According to DFT (r2SCAN), barium silicide [P6/mmm, no. 191] has a share of the equilibrium shape on {0001} of 0.0 %.